Calculated properties

| Crystal | Symmetry | Case | Method | Remark | Result |
|---|---|---|---|---|---|
| Sr2ZnWO6 | #14 | antisite zinc on the tungsten sublattice | r2SCAN with HSE06 band edges | further charges may be stable; The perfect crystal gains by a distortion that a defect or a carrier set off in another calculation, so it is probably unstable at 0 K, and these numbers are for the undistorted form | (-/2-) double acceptor level above the valence band 1.54 eV; (-/2-) double acceptor level below the conduction band 3.04 eV |
| ZrO2 glass | - | gold atom occupying a zirconium site, mean over sites | HSE06 hybrid DFT | this method failed its lab check; a learned potential made the glass | acceptor ionization energy (0/-) 1.03 eV; (0/-) acceptor level below the conduction band 4.18 eV; (-/2-) double acceptor level above the valence band 2.99 eV; (-/2-) double acceptor level below the conduction band 2.21 eV; (2-/3-) triple acceptor level above the valence band 2.53 eV; (2-/3-) triple acceptor level below the conduction band 2.68 eV |
| Zn2Ge2AsP3 | #5 | oxygen atom occupying a phosphorus lattice site, site 2b at 0 0.76 0.5 | r2SCAN with HSE06 band edges | - | (+/-) transition level above the valence band 0.67 eV; (+/-) transition level below the conduction band 1.13 eV |
| tetragonal LaOF | - | vacancy on the oxygen sublattice | DD-RSH-CAM | - | (2+/+) double donor level above the valence band 4.75 eV; (2+/+) double donor level below the conduction band 3.31 eV; (+/0) donor level above the valence band 5.80 eV; donor ionization energy (+/0) 2.26 eV; acceptor ionization energy (0/-) 6.83 eV; (0/-) acceptor level below the conduction band 1.23 eV |
| AgIn5Se8 | P-42m | interstitial Ag | r2SCAN+rVV10 with HSE06 band edges | - | (+/0) donor level above the valence band 1.17 eV; donor ionization energy (+/0) 0.02 eV |
| tetragonal BiOCl | - | hydrogen interstitial | HSE06 hybrid DFT | - | (+/-) transition level above the valence band 3.39 eV; (+/-) transition level below the conduction band 0.19 eV |
| wadsleyite (Mg2SiO4) | Imma | Li on Mg's site, site 4a at 0 0 0 | r2SCAN with HSE06 band edges | further charges may be stable | acceptor ionization energy (0/-) 1.34 eV; (0/-) acceptor level below the conduction band 5.29 eV |
| CuGa2AsTe2 | #119 | vacancy on the arsenic sublattice | DD-RSH-CAM | - | (+/-) transition level above the valence band 0.22 eV; (+/-) transition level below the conduction band 0.95 eV; (-/3-) transition level above the valence band 1.15 eV; (-/3-) transition level below the conduction band 0.03 eV |
| Na2Ga2GeO6 | #12 | vacancy on the sodium sublattice | DD-RSH-CAM | further charges may be stable | acceptor ionization energy (0/-) 2.14 eV; (0/-) acceptor level below the conduction band 5.04 eV |
| Cu2ZnSiTe3S | #8 | phosphorus atom occupying a silicon lattice site | r2SCAN with HSE06 band edges | - | (+/0) donor level above the valence band 0.49 eV; donor ionization energy (+/0) 0.61 eV; acceptor ionization energy (0/-) 0.75 eV; (0/-) acceptor level below the conduction band 0.35 eV |
| Ca(OH)Cl | #186 | interstitial hydrogen | HSE06 hybrid DFT | - | (+/-) transition level above the valence band 4.17 eV; (+/-) transition level below the conduction band 2.73 eV |
| rutile MgF2 | P42/mnm | O on F's site | HSE06 hybrid DFT | - | acceptor ionization energy (0/-) 5.20 eV; (0/-) acceptor level below the conduction band 4.27 eV |
| LiTbSe2 | #166 | zirconium atom occupying a terbium lattice site | r2SCAN with HSE06 band edges | further charges may be stable; 4f levels left out | (+/0) donor level above the valence band 1.85 eV; donor ionization energy (+/0) 0.46 eV |
| MgGa2GeN4 | #121 | hydrogen interstitial | r2SCAN with HSE06 band edges | - | (+/-) transition level above the valence band 2.96 eV; (+/-) transition level below the conduction band 0.47 eV |
| Ge(TeO3)2 | #14 | vacancy on the oxygen sublattice, site 4e at 0.19 0.09 0.24 | r2SCAN with HSE06 band edges | further charges may be stable | (2+/+) double donor level above the valence band 2.15 eV; (2+/+) double donor level below the conduction band 3.23 eV; (+/0) donor level above the valence band 2.40 eV; donor ionization energy (+/0) 2.98 eV |
| P4ON6 | #58 | carbon atom occupying a nitrogen lattice site, site 4g at 0.1 0.14 0 | HSE06 hybrid DFT | - | acceptor ionization energy (0/-) 2.04 eV; (0/-) acceptor level below the conduction band 3.98 eV |